DFT results

Crystal	Symmetry	Functional	Result
half-Heusler LuNiBi	-	PET-OMat-S (machine-learned potential)	unit cell volume 262.0 Å³; number of formula units Z 4
α-Ti	P6_3/mmc	DFT (PBE)	volume of the conventional unit cell 34.78 Å³; number of atoms in the cell 2; volume per atom 17.39 Å³
U3Ir3Sb4	I-43d	DFT (r2SCAN)	cell volume 908.0 Å³; number of formula units Z 4; volume per atom 22.70 Å³
ZnYGaSn	Pmmm	r²SCAN+rVV10	unit cell volume (4 atoms) 82.12 Å³
TiInSb	P4/nmm	PET-OMat-S (machine-learned potential)	volume of the unit cell 133.1 Å³; number of atoms in the cell 6
BaGe2O5	C2/c	DFT (PBEsol)	volume of the conventional unit cell 412.9 Å³; number of formula units Z 4
Zn2SSe	R3m	DFT (LDA)	unit-cell volume (hexagonal axes, 24 atoms) 485.5 Å³
Y8C2Se3S	C2/m	DFT (PBEsol)	unit cell volume 659.6 Å³; number of atoms in the cell 28; volume per atom 23.56 Å³
CsRbH2	R-3m	DFT (PBEsol)	unit-cell volume (hexagonal axes) 339.0 Å³; number of atoms in the cell 12; volume per atom 28.25 Å³
K3Au3As2	R-3m	r²SCAN+rVV10	unit cell volume (hexagonal axes, Z = 3) 641.8 Å³
Bi4Al2S9	P-3c1	HSE06+D3	cell volume 683.1 Å³; number of atoms in the cell 30; volume per atom 22.77 Å³
BTe	R-3m	rev-vdW-DF2	volume of the unit cell (hexagonal axes) 248.1 Å³; number of atoms in the cell 12
Ti2AgIn3	P4/mmm	DFT (r2SCAN)	unit cell volume 115.6 Å³; number of formula units Z 1
BaDy2Te4	Pnma	r²SCAN+rVV10	conventional cell volume (Z = 4) 983.1 Å³
MgZr	R-3m	DFT (PBEsol)	cell volume (hexagonal axes, 6 atoms) 130.3 Å³; volume per atom 21.72 Å³
LaPt2Si	R-3m	BLYP	volume of the conventional unit cell (hexagonal axes, 12 atoms) 261.2 Å³
Mg2Cu	Fddd	DFT (r2SCAN)	conventional cell volume (Z = 16) 851.5 Å³
InGe	P-4m2	DFT (r2SCAN)	unit cell volume (Z = 39) 1934 Å³
SrCuIn2Sn	I4mm	DFT (r2SCAN)	conventional cell volume (10 atoms) 250.6 Å³; volume per atom 25.06 Å³
Be2C	Fm-3m	r²SCAN+D3(BJ)	conventional cell volume 80.72 Å³; number of atoms in the cell 12
Ca2Pb4Se3S3	P2/m	HISS	volume of the unit cell 322.7 Å³; number of formula units Z 1
Ti3Ru3GeSi2	P-62m	DFT (r2SCAN)	cell volume (9 atoms) 130.7 Å³; volume per atom 14.53 Å³
SnCdSSe	P4/mmm	rVV10	volume of the conventional unit cell (Z = 1) 99.22 Å³; volume per atom 24.80 Å³
CoRu2Ni3GeSi5	P4mm	DFT (r2SCAN)	unit-cell volume (Z = 1) 145.8 Å³